- Li₄Pd₂TlGe in No. 115: r2SCAN meta-GGA interband ε2 (3 eV) 4.3, interband ε2 (5 eV) 6.2
- TaGaAl in No. 63: r2SCAN meta-GGA interband ε2 (0.5 eV) 34, interband ε2 (0.75 eV) 27, interband ε2 (1 eV) 22, interband ε2 (1.25 eV) 18, interband ε2 (1.5 eV) 17, interband ε2 (2 eV) 15
- Pd4Pt5Ga4 in I4/m: r2SCAN meta-GGA interband ε2 (0.5 eV) 68, interband ε2 (0.75 eV) 65, interband ε2 (1 eV) 42, interband ε2 (1.25 eV) 36, interband ε2 (1.5 eV) 29, interband ε2 (2 eV) 20
- SrScPd in P4/nmm: r2SCAN meta-GGA interband ε2 (3 eV) 6.0, interband ε2 (5 eV) 6.0
- NiSnGe in Pnma: r2SCAN meta-GGA interband ε2 (3 eV) 13, interband ε2 (5 eV) 7.4
- Sc₄Pd₃Au in No. 166: r2SCAN meta-GGA interband ε2 (3 eV) 4.9, interband ε2 (5 eV) 12
- Pd₃Au₂Sb₂ in No. 12: r2SCAN meta-GGA interband ε2 (3 eV) 14, interband ε2 (5 eV) 8.3
- Y5Te in P4/mmm: r2SCAN meta-GGA interband ε2 (3 eV) 8.5, interband ε2 (5 eV) 7.1
- WAl₁₄ in No. 136: r2SCAN meta-GGA interband ε2 (3 eV) 21, interband ε2 (5 eV) 4.4
- CsC₈ in No. 191: r2SCAN meta-GGA interband ε2 (3 eV) 0.66, interband ε2 (5 eV) 2.0
- Y2PtAgGa4 in Amm2: r2SCAN meta-GGA interband ε2 (0.5 eV) 40, interband ε2 (0.75 eV) 29, interband ε2 (1 eV) 34, interband ε2 (1.25 eV) 33, interband ε2 (1.5 eV) 27, interband ε2 (2 eV) 20
- Sc₆Rh₅In in No. 71: r2SCAN meta-GGA interband ε2 (0.5 eV) 150, interband ε2 (0.75 eV) 55, interband ε2 (1 eV) 26, interband ε2 (1.25 eV) 17, interband ε2 (1.5 eV) 11, interband ε2 (2 eV) 7.3
- V₃W₃B₄ in No. 38: r2SCAN meta-GGA interband ε2 (0.5 eV) 65, interband ε2 (0.75 eV) 48, interband ε2 (1 eV) 41, interband ε2 (1.25 eV) 40, interband ε2 (1.5 eV) 33, interband ε2 (2 eV) 27
- Hf6NbRh5 in Immm: r2SCAN meta-GGA interband ε2 (3 eV) 14, interband ε2 (5 eV) 13
- TaAu5 in C2/m: r2SCAN meta-GGA interband ε2 (3 eV) 13, interband ε2 (5 eV) 7.3
- ordered In₀.₂₅Ga₀.₅Al₀.₂₅ in No. 47: r2SCAN meta-GGA interband ε2 (0.5 eV) 134, interband ε2 (0.75 eV) 141, interband ε2 (1 eV) 98, interband ε2 (1.25 eV) 56, interband ε2 (1.5 eV) 38, interband ε2 (2 eV) 19
- IrCu₄Zn₄ in No. 139: r2SCAN meta-GGA interband ε2 (3 eV) 9.8, interband ε2 (5 eV) 7.9
- Y2Ir2Cu in Immm: r2SCAN meta-GGA interband ε2 (0.5 eV) 51, interband ε2 (0.75 eV) 47, interband ε2 (1 eV) 29, interband ε2 (1.25 eV) 22, interband ε2 (1.5 eV) 18, interband ε2 (2 eV) 16
- Dy2InGe2 in P4/mbm: r2SCAN meta-GGA interband ε2 (3 eV) 20, interband ε2 (5 eV) 8.0
- Ba2Cr2OSe2F2 in I4/mmm: r2SCAN meta-GGA interband ε2 (3 eV) 1.8, interband ε2 (5 eV) 6.0
- ZrNbPt₄ in No. 12: r2SCAN meta-GGA interband ε2 (0.5 eV) 16, interband ε2 (0.75 eV) 15, interband ε2 (1 eV) 18, interband ε2 (1.25 eV) 16, interband ε2 (1.5 eV) 14, interband ε2 (2 eV) 16
- MgInBi2 in P4/mmm: r2SCAN+rVV10 interband ε2 (0.5 eV) 32, interband ε2 (0.75 eV) 38, interband ε2 (1 eV) 34, interband ε2 (1.25 eV) 30, interband ε2 (1.5 eV) 34, interband ε2 (2 eV) 24
- Ag₅Au₆ in No. 12: r2SCAN meta-GGA interband ε2 (3 eV) 6.5, interband ε2 (5 eV) 4.1
- Ba₂AgAu₄In₃ in No. 115: r2SCAN meta-GGA interband ε2 (0.5 eV) 57, interband ε2 (0.75 eV) 38, interband ε2 (1 eV) 33, interband ε2 (1.25 eV) 27, interband ε2 (1.5 eV) 23, interband ε2 (2 eV) 14
- Ca₂SiN₂ in No. 64: r2SCAN meta-GGA interband ε2 (0.5 eV) 11, interband ε2 (0.75 eV) 2.7, interband ε2 (1 eV) 0.93, interband ε2 (1.25 eV) 0.48, interband ε2 (1.5 eV) 0.51, interband ε2 (2 eV) 0.94
- Ca2Pt4AgGa3 in P-4m2: r2SCAN meta-GGA interband ε2 (3 eV) 8.7, interband ε2 (5 eV) 5.6
- Li₂Pd₂Cd₂InSn in No. 115: r2SCAN meta-GGA interband ε2 (0.5 eV) 79, interband ε2 (0.75 eV) 27, interband ε2 (1 eV) 10, interband ε2 (1.25 eV) 7.5, interband ε2 (1.5 eV) 6.7, interband ε2 (2 eV) 8.0
- ZrRh₂In₂ in No. 164: r2SCAN meta-GGA interband ε2 (3 eV) 13, interband ε2 (5 eV) 9.8
- Zn₅Ga in No. 123: r2SCAN meta-GGA interband ε2 (0.5 eV) 246, interband ε2 (0.75 eV) 97, interband ε2 (1 eV) 42, interband ε2 (1.25 eV) 20, interband ε2 (1.5 eV) 12, interband ε2 (2 eV) 15
- AgPdO₂ in No. 47: r2SCAN meta-GGA interband ε2 (3 eV) 3.6, interband ε2 (5 eV) 6.6
- Hf2TiC2 in C2/m: r2SCAN meta-GGA interband ε2 (0.5 eV) 32, interband ε2 (0.75 eV) 30, interband ε2 (1 eV) 25, interband ε2 (1.25 eV) 24, interband ε2 (1.5 eV) 20, interband ε2 (2 eV) 12
- ZrPd₂Au₂ in No. 12: r2SCAN meta-GGA interband ε2 (3 eV) 16, interband ε2 (5 eV) 8.1